Calculated properties

formula & space group & method & result \\
\hline
AuAlTe2 & Pccm & r2SCAN+rVV10 & electrons per atom (filled shells, Au 5d) 9.8; band centre from the valence band top (filled shells, Au 5d) -3.11 eV; electrons per atom (filled shells, Al 3p) 1.8; electrons per atom (filled shells, Te 5s) 1.7; band centre from the valence band top (filled shells, Te 5s) -11.07 eV; electrons per atom (filled shells, Te 5p) 4.4 \\
Ba$_{2}$CuRh & R3m & r2SCAN+rVV10 & electrons per atom (filled shells, Ba 5p) 6.0; band centre from the Fermi level (filled shells, Ba 5p) -13.87 eV; electrons per atom (filled shells, Rh 4d) 8.9; band centre from the Fermi level (filled shells, Rh 4d) -1.76 eV; electrons per atom (filled shells, Cu 3d) 9.8; band centre from the Fermi level (filled shells, Cu 3d) -2.82 eV \\
ErH2Cl & P-3m1 & r2SCAN+rVV10 & electrons per atom (filled shells, Er 5d) 1.9; electrons per atom (filled shells, H 1s) 1.2; band centre from the valence band top (filled shells, H 1s) -4.35 eV; electrons per atom (filled shells, Cl 3p) 5.3; band centre from the valence band top (filled shells, Cl 3p) -4.48 eV \\
CrF$_{6}$Sn$_{2}$ & C2/c & r2SCAN+U+rVV10 & electrons per atom (filled shells, Cr 3d) 4.3; band centre from the valence band top (filled shells, Cr 3d) -1.56 eV; electrons per atom (filled shells, Sn 5s) 1.7; band centre from the valence band top (filled shells, Sn 5s) -5.01 eV; electrons per atom (filled shells, Sn 5p) 0.9; band centre from the valence band top (filled shells, Sn 5p) -5.33 eV \\
Cl$_{2}$Fr$_{2}$HgI$_{2}$ & P2$_{1}$/m & r2SCAN+rVV10 & electrons per atom (filled shells, Hg 5d) 10; band centre from the valence band top (filled shells, Hg 5d) -5.50 eV; electrons per atom (filled shells, I 5p) 5.5; band centre from the valence band top (filled shells, I 5p) -0.72 eV; electrons per atom (filled shells, Cl 3p) 5.7; band centre from the valence band top (filled shells, Cl 3p) -1.17 eV \\
Co$_{5}$Fe$_{2}$Pt$_{5}$ & C2/m & r2SCAN meta-GGA & electrons per atom (filled shells, Fe 3d) 6.5; band centre from the Fermi level (filled shells, Fe 3d) -3.63 eV; electrons per atom (filled shells, Co 3d) 7.7; band centre from the Fermi level (filled shells, Co 3d) -2.81 eV; electrons per atom (filled shells, Pt 5d) 9.0; band centre from the Fermi level (filled shells, Pt 5d) -3.87 eV \\
C$_{18}$H$_{10}$F$_{4}$N$_{2}$O$_{5}$Zn & P$\bar{1}$ & r2SCAN+rVV10 & electrons per atom (filled shells, N 2p) 3.7; band centre from the valence band top (filled shells, N 2p) -4.46 eV; electrons per atom (filled shells, H 1s) 0.6; band centre from the valence band top (filled shells, H 1s) -6.02 eV; electrons per atom (filled shells, Zn 3d) 10; band centre from the valence band top (filled shells, Zn 3d) -4.22 eV \\
B$_{6}$EuO$_{12}$Ra$_{2}$ & R$\bar{3}$ & r2SCAN meta-GGA & electrons per atom (filled shells, Eu 5d) 0.7; band centre from the Fermi level (filled shells, Eu 5d) -7.36 eV; electrons per atom (filled shells, Eu 4f) 7.0; electrons per atom (filled shells, B 2p) 0.9; band centre from the Fermi level (filled shells, B 2p) -9.21 eV \\
GeMnPdRh & I$\bar{4}$m2 & r2SCAN meta-GGA & electrons per atom (filled shells, Ge 4s) 1.4; band centre from the Fermi level (filled shells, Ge 4s) -9.89 eV; electrons per atom (filled shells, Ge 4p) 3.0; band centre from the Fermi level (filled shells, Ge 4p) -4.58 eV \\
monoclinic Ba$_{2}$BiO$_{6}$Ta & - & r2SCAN meta-GGA & electrons per atom (filled shells, Ba 5p) 5.9; band centre from the valence band top (filled shells, Ba 5p) -11.91 eV; electrons per atom (filled shells, Bi 6s) 1.8; band centre from the valence band top (filled shells, Bi 6s) -8.44 eV; electrons per atom (filled shells, Bi 6p) 1.3; band centre from the valence band top (filled shells, Bi 6p) -4.78 eV \\
AuSc4SeS2 & P2/m & r2SCAN meta-GGA & electrons per atom (filled shells, S 3p) 4.8; band centre from the Fermi level (filled shells, S 3p) -5.42 eV \\
FeHf$_{2}$Ni$_{9}$ & P4/mmm & r2SCAN meta-GGA & electrons per atom (filled shells, Hf 5d) 3.3; band centre from the Fermi level (filled shells, Hf 5d) -3.39 eV; electrons per atom (filled shells, Fe 3d) 6.5; band centre from the Fermi level (filled shells, Fe 3d) -3.90 eV; electrons per atom (filled shells, Ni 3d) 8.8; band centre from the Fermi level (filled shells, Ni 3d) -2.23 eV \\
NiSi$_{64}$ & P$\bar{4}$3m & r2SCAN meta-GGA & electrons per atom (filled shells, Ni 3d) 9.1; band centre from the valence band top (filled shells, Ni 3d) -1.41 eV; electrons per atom (filled shells, Si 3p) 2.8; band centre from the valence band top (filled shells, Si 3p) -3.75 eV \\
SmNi2P2 & I4/mmm & r2SCAN meta-GGA & electrons per atom (filled shells, Sm 5d) 2.5; band centre from the Fermi level (filled shells, Sm 5d) -3.65 eV; electrons per atom (filled shells, Ni 3d) 8.9; band centre from the Fermi level (filled shells, Ni 3d) -2.44 eV; electrons per atom (filled shells, P 3p) 3.7; band centre from the Fermi level (filled shells, P 3p) -5.11 eV \\
Nb$_{2}$NiRh$_{3}$ & Cmmm & r2SCAN meta-GGA & electrons per atom (filled shells, Nb 4d) 4.1; band centre from the Fermi level (filled shells, Nb 4d) -3.44 eV; electrons per atom (filled shells, Ni 3d) 8.8; band centre from the Fermi level (filled shells, Ni 3d) -2.32 eV; electrons per atom (filled shells, Rh 4d) 8.2; band centre from the Fermi level (filled shells, Rh 4d) -3.46 eV \\
C$_{20}$H$_{28}$Br$_{2}$N$_{8}$ & P$\bar{1}$ & r2SCAN+rVV10 & electrons per atom (filled shells, C 2p) 2.9; band centre from the valence band top (filled shells, C 2p) -4.88 eV; electrons per atom (filled shells, H 1s) 0.7; band centre from the valence band top (filled shells, H 1s) -5.26 eV; electrons per atom (filled shells, N 2p) 3.1; band centre from the valence band top (filled shells, N 2p) -4.45 eV \\
As$_{2}$LaNi$_{3}$ & C2/m & r2SCAN meta-GGA & electrons per atom (filled shells, La 5d) 2.3; band centre from the Fermi level (filled shells, La 5d) -2.85 eV; electrons per atom (filled shells, La 4f) 0.2; band centre from the Fermi level (filled shells, La 4f) -1.93 eV; electrons per atom (filled shells, Ni 3d) 8.9; band centre from the Fermi level (filled shells, Ni 3d) -1.92 eV \\
AuPt$_{2}$Ti & P4/mmm & r2SCAN meta-GGA & electrons per atom (filled shells, Ti 3d) 2.7; band centre from the Fermi level (filled shells, Ti 3d) -2.94 eV; electrons per atom (filled shells, Pt 5d) 9.0; band centre from the Fermi level (filled shells, Pt 5d) -3.53 eV; electrons per atom (filled shells, Au 5d) 9.7; band centre from the Fermi level (filled shells, Au 5d) -4.78 eV \\
Tl6PbCl8 & R-3 & r2SCAN+rVV10 & electrons per atom (filled shells, Tl 6s) 1.9; band centre from the valence band top (filled shells, Tl 6s) -3.19 eV; electrons per atom (filled shells, Tl 6p) 0.8; electrons per atom (filled shells, Pb 6s) 1.9; band centre from the valence band top (filled shells, Pb 6s) -6.01 eV; electrons per atom (filled shells, Pb 6p) 1.3 \\
Si$_{3}$Yb & I4/mmm & r2SCAN meta-GGA & electrons per atom (filled shells, Yb 5d) 2.3; band centre from the Fermi level (filled shells, Yb 5d) -4.36 eV; electrons per atom (filled shells, Yb 4f) 13.7; band centre from the Fermi level (filled shells, Yb 4f) -0.64 eV; electrons per atom (filled shells, Si 3p) 2.6; band centre from the Fermi level (filled shells, Si 3p) -4.09 eV \\
Ti3Nb2In2 & C2/m & r2SCAN meta-GGA & electrons per atom (filled shells, Ti 3d) 2.8; band centre from the Fermi level (filled shells, Ti 3d) -1.27 eV; electrons per atom (filled shells, Nb 4d) 4.4; band centre from the Fermi level (filled shells, Nb 4d) -1.63 eV; electrons per atom (filled shells, In 5s) 1.1; band centre from the Fermi level (filled shells, In 5s) -6.24 eV \\
HfMg$_{2}$N$_{4}$Nb & P2/m & r2SCAN meta-GGA & electrons per atom (filled shells, Hf 5d) 2.1; band centre from the Fermi level (filled shells, Hf 5d) -5.13 eV; electrons per atom (filled shells, Nb 4d) 3.1; band centre from the Fermi level (filled shells, Nb 4d) -4.78 eV; electrons per atom (filled shells, N 2p) 4.4; band centre from the Fermi level (filled shells, N 2p) -4.55 eV \\
CoIn$_{2}$Sc$_{6}$ & P$\bar{6}$2m & r2SCAN meta-GGA & electrons per atom (filled shells, Sc 3d) 1.8; band centre from the Fermi level (filled shells, Sc 3d) -1.25 eV; electrons per atom (filled shells, Co 3d) 7.9; band centre from the Fermi level (filled shells, Co 3d) -1.86 eV; electrons per atom (filled shells, In 5s) 1.3; band centre from the Fermi level (filled shells, In 5s) -5.72 eV \\
In$_{2}$Ir$_{5}$Sn$_{5}$ & I4mm & r2SCAN meta-GGA & electrons per atom (filled shells, Ir 5d) 8.2; band centre from the Fermi level (filled shells, Ir 5d) -2.89 eV; electrons per atom (filled shells, In 5s) 1.1; band centre from the Fermi level (filled shells, In 5s) -6.14 eV; electrons per atom (filled shells, In 5p) 2.0; band centre from the Fermi level (filled shells, In 5p) -3.88 eV \\
Ni$_{4}$PtSc & F$\bar{4}$3m & r2SCAN meta-GGA & electrons per atom (filled shells, Sc 3d) 1.9; band centre from the Fermi level (filled shells, Sc 3d) -2.50 eV; electrons per atom (filled shells, Ni 3d) 8.8; band centre from the Fermi level (filled shells, Ni 3d) -1.89 eV; electrons per atom (filled shells, Pt 5d) 9.1; band centre from the Fermi level (filled shells, Pt 5d) -3.31 eV \\
AuBi$_{8}$Pd$_{3}$ & R$\bar{3}$ & r2SCAN+rVV10 & electrons per atom (filled shells, Pd 4d) 9.3; band centre from the Fermi level (filled shells, Pd 4d) -3.49 eV; electrons per atom (filled shells, Au 5d) 9.6; band centre from the Fermi level (filled shells, Au 5d) -5.12 eV; electrons per atom (filled shells, Bi 6s) 1.8; band centre from the Fermi level (filled shells, Bi 6s) -10.99 eV \\
Na2SrCl4 & Cmcm & r2SCAN+rVV10 & electrons per atom (filled shells, Cl 3p) 5.8; band centre from the valence band top (filled shells, Cl 3p) -1.14 eV \\
Al$_{7}$AsY$_{12}$ & I4/mcm & r2SCAN meta-GGA & electrons per atom (filled shells, Y 4d) 2.0; band centre from the Fermi level (filled shells, Y 4d) -1.56 eV; electrons per atom (filled shells, Al 3p) 2.5; band centre from the Fermi level (filled shells, Al 3p) -1.47 eV; electrons per atom (filled shells, As 4s) 1.5; band centre from the Fermi level (filled shells, As 4s) -11.26 eV \\
Ga$_{3}$Gd$_{2}$Zn & Cm & r2SCAN meta-GGA & electrons per atom (filled shells, Gd 5d) 2.3; band centre from the Fermi level (filled shells, Gd 5d) -2.39 eV; electrons per atom (filled shells, Gd 4f) 7.0; band centre from the Fermi level (filled shells, Gd 4f) -5.48 eV; electrons per atom (filled shells, Zn 3d) 9.9; band centre from the Fermi level (filled shells, Zn 3d) -7.63 eV \\
AuSi & C2/m & r2SCAN meta-GGA & electrons per atom (filled shells, Au 5d) 9.6; band centre from the Fermi level (filled shells, Au 5d) -5.48 eV; electrons per atom (filled shells, Si 3p) 2.9; band centre from the Fermi level (filled shells, Si 3p) -4.61 eV \\
NaNpW2O8 & I-4 & r2SCAN+U & electrons per atom (filled shells, O 2p) 4.8; band centre from the valence band top (filled shells, O 2p) -4.86 eV \\
C$_{7}$H$_{5}$N$_{3}$O$_{2}$ & P$\bar{1}$ & r2SCAN+rVV10 & electrons per atom (filled shells, N 2p) 3.0; band centre from the valence band top (filled shells, N 2p) -5.78 eV \\